crystal; space group; system; method; result; observed
Cr3Si-type NiV3; -; -; r2SCAN; "formation energy relative to the convex hull 0.0 meV atom⁻¹; E_coh per atom 4.84 eV per atom; DOS at the Fermi level 0.96 per eV per atom; γ_bare 9.08 mJ/(mol K²); density 7.03 g/cm³"; -
monoclinic Nb3Zr4; P2_1/m; -; r2SCAN; "formation energy relative to the convex hull 107 meV atom⁻¹; E_coh per atom 5.90 eV per atom; DOS at the Fermi level 1.34 per eV per atom; γ_bare 22.19 mJ/(mol K²); density 7.31 g/cm³"; -
Au10In3 with Pb on 2 of 6 In sites; -; -; r2SCAN; "excess volume relative to the pure elements -3.93 %; ΔH_f -0.0841 eV/atom; ΔE vs. competing phases 0.018 eV/atom"; -
orthorhombic Cu5La2Ge3; Ibam; -; r2SCAN; "formation energy relative to the convex hull 51 meV atom⁻¹; E_coh per atom 4.37 eV per atom; DOS at the Fermi level 0.48 per eV per atom; γ_bare 11.4 mJ/(mol K²); density 7.58 g/cm³"; -
orthorhombic Zn4NiPtScLa; Amm2; -; PBEsol+DMFT; coefficient of the T-linear term in the electronic heat capacity 8.912 mJ/(mol K²); -
cubic ordered V3Ge0.5Sn0.5; Pm-3; 6 GPa; PBEsol+DMFT; coefficient of the T-linear term in the electronic heat capacity 24.240 mJ/(mol K²); -
α-WB; I41/amd; -; r2SCAN; "entropy of lattice vibrations at 50 K 2.0 J/(mol K); entropy of lattice vibrations at 100 K 10.2 J/(mol K); entropy of lattice vibrations at 200 K 26.2 J/(mol K); entropy of lattice vibrations at 298 K 39.4 J/(mol K); entropy of lattice vibrations at 600 K 69.0 J/(mol K); entropy of lattice vibrations at 1000 K 93.2 J/(mol K)"; standard entropy 33.1 J/(mol K) (tetragonal, 298 K)
triclinic Pt13B2; P-1; -; r2SCAN; "formation energy relative to the convex hull 24 meV atom⁻¹; E_coh per atom 5.85 eV per atom; DOS at the Fermi level 0.57 per eV per atom; γ_bare 20.2 mJ/(mol K²); density 18.62 g/cm³; ΔH_f (incl. SOC) -0.075 eV per atom"; -
tetragonal Fe2BaPAs; I4mm; uniaxially strained by +0.75% along [100]; PBEsol+DMFT; coefficient of the T-linear term in the electronic heat capacity 9.705 mJ/(mol K²); -
LaB4; P4/mbm; -; r2SCAN; "formation energy relative to the convex hull 0.0 meV atom⁻¹; E_coh per atom 6.36 eV per atom; DOS at the Fermi level 0.11 per eV per atom; γ_bare 1.30 mJ/(mol K²); density 5.39 g/cm³"; density 5.44 g/cm³ (UB4 type, X-ray density)
monoclinic Cd2Ba2As3; C2/m; -; r2SCAN+rVV10; "heat capacity C_v at 50 K 85.4 J/(mol K); heat capacity C_v at 100 K 139.3 J/(mol K); heat capacity C_v at 200 K 164.5 J/(mol K); heat capacity C_v at 298 K 170.1 J/(mol K); heat capacity C_v at 600 K 173.6 J/(mol K); heat capacity C_v at 1000 K 174.3 J/(mol K)"; -
monoclinic BiHgSb; P2_1/m; -; r2SCAN+rVV10; "formation energy relative to the convex hull 109 meV atom⁻¹; E_coh per atom 1.93 eV per atom; DOS at the Fermi level 0.19 per eV per atom; γ_bare 1.35 mJ/(mol K²); density 8.71 g/cm³; ΔH_f (incl. SOC) 0.126 eV per atom"; -
Sc5Ag; P4/mmm; -; r2SCAN; "formation energy relative to the convex hull 50 meV atom⁻¹; E_coh per atom 3.88 eV per atom; DOS at the Fermi level 0.87 per eV per atom; γ_bare 12.36 mJ/(mol K²); density 3.94 g/cm³"; -
orthorhombic ZnHf3O; Cmcm; -; r2SCAN, harmonic; "ratio of the frequencies just above and just below the lowest phonon gap in r2SCAN (1 for a gapless spectrum) 1.06; r2SCAN zero-point vibrational energy 34.6 meV atom⁻¹; vib. entropy (298 K, r2SCAN) 165.0 J/(mol K)"; -
tetragonal BiTi2; I4/mmm; -; r2SCAN; "specific heat (300 K) 0.239 J g⁻¹ K⁻¹; electronic heat capacity 1.2 J/(mol K)"; -
tetragonal CoLaSi; P4/nmm; -; r2SCAN+rVV10; "heat capacity C_v at 50 K 17.1 J/(mol K); heat capacity C_v at 100 K 39.9 J/(mol K); heat capacity C_v at 200 K 60.9 J/(mol K); heat capacity C_v at 298 K 67.8 J/(mol K); heat capacity C_v at 600 K 72.9 J/(mol K); heat capacity C_v at 1000 K 74.1 J/(mol K)"; -
tetragonal Ga2IrRu; P4/mmm; -; r2SCAN; "direction-averaged CLTE at 300 K 9.924 10⁻⁶/K; heat-capacity-weighted average of the mode Grüneisen parameters at 300 K 2.471; isobaric heat capacity C_p at T = 300 K 97.24 J/(mol K); third-law entropy at 298.15 K 132.92 J/(mol K)"; -
monoclinic TaRu2ZrN4; P2/m; -; PBEsol+DMFT; coefficient of the T-linear term in the electronic heat capacity 8.224 mJ/(mol K²); -
rhombohedral Al7Cu2Y3; R-3m; -; r2SCAN; "formation energy relative to the convex hull 0.0 meV atom⁻¹; E_coh per atom 4.31 eV per atom; DOS at the Fermi level 0.40 per eV per atom; γ_bare 11.3 mJ/(mol K²); density 4.41 g/cm³"; -
Ti2MoTl; P4/mmm; -; r2SCAN, harmonic; "ratio of the frequencies just above and just below the lowest phonon gap in r2SCAN (1 for a gapless spectrum) 1; r2SCAN zero-point vibrational energy 32.1 meV atom⁻¹; vib. entropy (298 K, r2SCAN) 131.2 J/(mol K)"; -
hexagonal Sn3Ir2Sc3; P-62m; -; r2SCAN; "formation energy relative to the convex hull 17 meV atom⁻¹; E_coh per atom 5.32 eV per atom; DOS at the Fermi level 0.36 per eV per atom; γ_bare 6.80 mJ/(mol K²); density 9.18 g/cm³; ΔH_f (incl. SOC) -0.793 eV per atom"; -
rhombohedral lanthanum nickel manganite (La2NiMnO6); R-3; -; r2SCAN+U; "entropy of lattice vibrations at 50 K 15 J/(mol K); entropy of lattice vibrations at 100 K 54 J/(mol K); entropy of lattice vibrations at 200 K 140 J/(mol K); entropy of lattice vibrations at 298 K 212 J/(mol K); entropy of lattice vibrations at 600 K 366 J/(mol K); entropy of lattice vibrations at 1000 K 488 J/(mol K)"; -
Y3O4Br; Cmcm; -; r2SCAN; "entropy of lattice vibrations at 50 K 18.4 J/(mol K); entropy of lattice vibrations at 100 K 57.6 J/(mol K); entropy of lattice vibrations at 200 K 132.8 J/(mol K); entropy of lattice vibrations at 298 K 193.6 J/(mol K); entropy of lattice vibrations at 600 K 318.4 J/(mol K); entropy of lattice vibrations at 1000 K 417.6 J/(mol K)"; -
trigonal ZnCo3Mn5V3; P3m1; -; PBEsol+DMFT; coefficient of the T-linear term in the electronic heat capacity 52.22 mJ/(mol K²); -